Task: estimate the HSE06+D3 result for brucite-type Fe(OH)2.
Answer: calculated energy gap 3.00 eV

Q: What does DD-PBE0 give for wurtzite MgSe (space group P63mc) (-0.75% uniaxial strain along [11-20])?
A: The calculated energy gap is 4.10 eV.
Measurements on unstrained MgSe (zinc blende, F-43m) find a band gap of 4.05 eV (300 K).

Q: What does HSE06 hybrid DFT give for hexagonal CoNb4Se8 (space group P63/mmc)?
A: The calculated energy gap is 0.00 eV.

Q: What does DFT-LDA give for monoclinic CuScO2 (space group C2/m)?
A: The calculated energy gap is 2.21 eV.
Experimentally, CuScO2 (phase not stated) has a band gap of 3.5 eV.

Task: estimate the HSE06 hybrid DFT result for CaIn2Ge2 (space group P-3m1).
Answer: calculated energy gap 0.00 eV

Task: estimate the HSE06 hybrid DFT result for rhombohedral Ca2Ag3Ga (space group R-3m).
Answer: calculated energy gap 0.00 eV

Task: estimate the B1WC result for tetragonal ordered Cd0.4Hg0.4Zn0.2Se (space group I-4m2).
Answer: calculated energy gap 0.66 eV

Task: estimate the HSE06 hybrid DFT result for rhombohedral Cs4Tl2O (space group R-3m).
Answer: calculated energy gap 0.00 eV